First-principles data

Ga2TiS5 in C2/m, no. 12 was studied in r2SCAN+rVV10, where its cell volume V equals 1399 Å³ and its number of atoms in the cell equals 64. Within RPBE, LiBa4Ga5Se12 in P-42_1c, no. 114 is found to have a cell volume V of 1328 Å³ and a number of atoms in the cell of 44. BaSrCrTaO6 in F-43m, no. 216 was studied in HSE06 (remark: not the ground state), where its cell volume V (40 atoms) equals 504.9 Å³ and its volume per atom equals 12.62 Å³. In4GeSb2Te in I-42m, no. 121 was studied in r2SCAN+rVV10, where its cell volume V equals 536.3 Å³ and its number of formula units Z equals 2. Within r²SCAN, Ta4AlC3 MAX phase is found to have a cell volume V of 204.5 Å³, a number of atoms in the cell of 16 and a volume per atom of 12.78 Å³. Within SevenNet-0 (machine-learned potential), Ni3Sn4 in R-3m, no. 166 is found to have a cell volume V (hexagonal axes, 21 atoms) of 394.6 Å³ and a volume per atom of 18.79 Å³. Within r2SCAN+rVV10, K3P11 in Pbcn is found to have a cell volume V (Z = 4) of 1486 Å³. NaGaW2O8 in P-3m1, no. 164 was studied in r²SCAN, where its cell volume V equals 174.0 Å³ and its number of atoms in the cell equals 12.